{"compound": "SnSc", "space_group": "Pnma, no. 62", "method": "r²SCAN", "unit cell volume [Å³]": 189.9, "number of atoms in the cell": 8}
{"compound": "L12 TiNi3", "space_group": "Pm-3m", "method": "GGA-PBEsol", "unit cell volume [Å³]": 45.04, "number of atoms in the cell": 4}
{"compound": "β-quartz GeO2", "space_group": "P6222", "method": "PBE+D3(BJ)", "unit cell volume [Å³]": 149.3, "number of atoms in the cell": 9, "volume per atom [Å³]": 16.59}
{"compound": "Si7P8", "space_group": "P2_1/m, no. 11", "method": "HSE", "unit cell volume [Å³]": 744.9, "number of formula units Z": 2, "volume per atom [Å³]": 24.83}
{"compound": "K2PdBi2", "space_group": "Cmmm", "method": "r2SCAN+rVV10", "unit cell volume [Å³]": 325.0, "number of atoms in the cell": 10, "volume per atom [Å³]": 32.50}
{"compound": "Al2TaTi", "space_group": "Pmmm, no. 47", "method": "PET-OMat-S (machine-learned potential)", "unit cell volume (Z = 1) [Å³]": 65.93}
{"compound": "Ti2MgO4", "space_group": "Cmcm, no. 63", "method": "r²SCAN", "unit cell volume (28 atoms) [Å³]": 273.5}
{"compound": "CrPbSi", "space_group": "C2, no. 5", "method": "SevenNet-l3i5 (machine-learned potential)", "unit cell volume [Å³]": 338.4, "number of formula units Z": 6}
{"compound": "GaB3As3P", "space_group": "P3m1, no. 156", "method": "SCAN", "unit cell volume (8 atoms) [Å³]": 120.8}
{"compound": "CdRb2F2Cl2", "space_group": "I4/mmm, no. 139", "method": "B3LYP+SOC", "unit cell volume (Z = 2) [Å³]": 353.8, "volume per atom [Å³]": 25.27}
{"compound": "Gd(OH)S·H2O", "space_group": "Cm, no. 8", "method": "r2SCAN+rVV10", "unit cell volume [Å³]": 170.5, "number of atoms in the cell": 14, "volume per atom [Å³]": 12.18}
{"compound": "SnKAs", "space_group": "P6_3mc, no. 186", "method": "r2SCAN+rVV10", "unit cell volume [Å³]": 186.0, "number of atoms in the cell": 6}
{"compound": "Ag2TeS3", "space_group": "Cc, no. 9", "method": "r²SCAN", "unit cell volume [Å³]": 568.1, "number of formula units Z": 4}
{"compound": "Cu3Ag2Ir", "space_group": "P2/m, no. 10", "method": "BLYP", "unit cell volume (Z = 1) [Å³]": 90.69}
{"compound": "ordered Ge0.125Si0.875O2", "space_group": "P3_121, no. 152", "method": "r²SCAN", "unit cell volume [Å³]": 915.8, "number of atoms in the cell": 72}
{"compound": "Ga2MgSiN4", "space_group": "Pmm2, no. 25", "method": "HISS", "unit cell volume (Z = 1) [Å³]": 86.79}
{"compound": "TiPdAu2", "space_group": "Pmmn", "method": "PET-OMat-S (machine-learned potential)", "unit cell volume (8 atoms) [Å³]": 131.6}
{"compound": "Mg2NaRbP2", "space_group": "P4mm, no. 99", "method": "r²SCAN", "unit cell volume (6 atoms) [Å³]": 150.8}
{"compound": "SnCs2Br2I2", "space_group": "I4/mmm, no. 139", "method": "PET-OMAD-S+D3(BJ) (machine-learned potential)", "unit cell volume [Å³]": 587.6, "number of atoms in the cell": 14}
{"compound": "Zn4SeS3", "space_group": "Cm, no. 8", "method": "PET-MAD-S 1.6 (machine-learned potential)", "unit cell volume [Å³]": 325.4, "number of formula units Z": 2}
{"compound": "zinc germanium nitride", "space_group": "P-6m2, no. 187", "method": "PBE+D3(BJ)", "unit cell volume [Å³]": 51.84, "number of formula units Z": 1, "volume per atom [Å³]": 12.96}
{"compound": "In4P3Bi", "space_group": "P-43m, no. 215", "method": "LDA", "unit cell volume [Å³]": 218.7, "number of atoms in the cell": 8, "volume per atom [Å³]": 27.34}
{"compound": "Zn2CdMg", "space_group": "I4/mmm, no. 139", "method": "SCAN", "unit cell volume [Å³]": 137.3, "number of formula units Z": 2}
{"compound": "zincblende beryllium selenide", "space_group": "F-43m, no. 216", "method": "PET-OMAD-S (machine-learned potential)", "unit cell volume (8 atoms) [Å³]": 135.1, "volume per atom [Å³]": 16.89}
{"compound": "gamma-manganese dioxide", "space_group": "C2/m, no. 12", "method": "HISS", "remark": "not the ground state", "unit cell volume [Å³]": 170.2, "number of formula units Z": 6}
{"compound": "SnNb2SSe5", "space_group": "P3m1, no. 156", "method": "HSE06+D3(BJ)", "unit cell volume (9 atoms) [Å³]": 190.1}
{"compound": "C8H3Cl2CuNO4", "space_group": "P2_1/c, no. 14", "method": "r2SCAN+rVV10", "unit cell volume [Å³]": 972.8, "number of atoms in the cell": 76}
{"compound": "FeRb3O3", "space_group": "C2/m, no. 12", "method": "r²SCAN", "unit cell volume (28 atoms) [Å³]": 560.6}
{"compound": "ZnHgK2As2", "space_group": "P-6m2, no. 187", "method": "PBE+D3", "unit cell volume [Å³]": 173.0, "number of formula units Z": 1}
{"compound": "CdHg3Br8", "space_group": "P-42m", "method": "PET-OMAD-S+D3(BJ) (machine-learned potential)", "unit cell volume [Å³]": 363.8, "number of atoms in the cell": 12}
{"compound": "Al3Ga2P5", "space_group": "R3m, no. 160", "method": "MACE-MPA-0 (machine-learned potential)", "unit cell volume (hexagonal axes) [Å³]": 623.3, "number of formula units Z": 3}
{"compound": "Zn4Ag", "space_group": "I4/m, no. 87", "method": "r²SCAN", "unit cell volume (10 atoms) [Å³]": 146.6, "volume per atom [Å³]": 14.66}